{"compound": "monoclinic Sn2TiSe3Te3", "space_group": "No. 8", "method": "SCAN", "N(E) within ~0.2 eV of EF [states/eV per atom]": 0.279}
{"compound": "tetragonal TiPt5P", "space_group": "No. 123", "system": "constrained to the ScPt5P lattice", "method": "r2SCAN+rVV10", "N(E) within ~0.2 eV of EF [states/eV per atom]": 0.566}
{"compound": "rhombohedral InGa2Ge", "space_group": "No. 166", "method": "r2SCAN", "N(E) within ~0.2 eV of EF [states/eV per atom]": 0.415, "average vF [10⁵ m/s]": 11.35, "Drude ħω_p (rms average over x, y and z) [eV]": 10.36, "basal-plane Drude plasma energy ħω_p [eV]": 10.77, "c-axis Drude plasma frequency [eV]": 9.471, "bulk resistivity × MFP, directional mean [10⁻¹⁶ Ω m²]": 6.580}
{"compound": "orthorhombic Au2Cu3NiSn2", "space_group": "No. 38", "method": "HSE06", "N(E) within ~0.2 eV of EF [states/eV per atom]": 0.295}
{"compound": "cubic NiRu7", "space_group": "No. 225", "method": "HSE06", "N(E) within ~0.2 eV of EF [states/eV per atom]": 0.598}
{"compound": "rhombohedral Mg4Pd3Cd", "space_group": "No. 166", "method": "LAK", "N(E) within ~0.2 eV of EF [states/eV per atom]": 0.348}
{"compound": "tetragonal ScSbSe", "space_group": "No. 129", "method": "r2SCAN", "N(E) within ~0.2 eV of EF [states/eV per atom]": 0.423, "Drude ħω_p (rms average over x, y and z) [eV]": 5.057, "basal-plane Drude plasma energy ħω_p [eV]": 6.125, "c-axis Drude plasma frequency [eV]": 1.298, "bulk resistivity × MFP, directional mean [10⁻¹⁶ Ω m²]": 15.50, "(ρλ)_ab [10⁻¹⁶ Ω m²]": 10.66}
{"compound": "rhombohedral La2SbSe", "space_group": "No. 166", "method": "HSE06", "N(E) within ~0.2 eV of EF [states/eV per atom]": 0.355, "average vF [10⁵ m/s]": 6.995}
{"compound": "CaIn2Sb", "space_group": "P4/mmm", "system": "at 3 GPa", "method": "r2SCAN+rVV10+SOC", "N(E) within ~0.2 eV of EF [states/eV per atom]": 0.397}
{"compound": "ZrTiC2", "space_group": "R-3m", "system": "(11-20) surface, 4.8 Å film", "method": "r2SCAN+rVV10", "remark": "doubtful", "N(E) within ~0.2 eV of EF [states/eV per atom]": 0.475}
{"compound": "AuGe4", "space_group": "Ccce", "system": "-1.2% biaxial strain in the (010) plane", "method": "PBEsol", "N(E) within ~0.2 eV of EF [states/eV per atom]": 0.392, "energy relative to the unstrained structure [meV atom⁻¹]": 2.386, "avg. in-plane stress (+ = tension) [GPa]": -1.510}
{"compound": "CuNi2Co3", "space_group": "P4/mmm", "method": "PBEsol+SOC", "N(E) within ~0.2 eV of EF [states/eV per atom]": 1.147, "maximum atom-resolved spin moment [Bohr magnetons]": 1.674, "largest magnitude of the atomic orbital moment μL [Bohr magnetons]": 0.090}